First-principles data

PBE+D3(BJ) run on rhombohedral Rb3KSe2Br6Cl6 (R3m) finished: unit cell volume (hexagonal axes, 54 atoms) = 1628 Å³
DFT-PBEsol run on TaNb5Cd4 (Cmmm) finished: unit cell volume (20 atoms) = 373.8 Å³, volume per atom = 18.69 Å³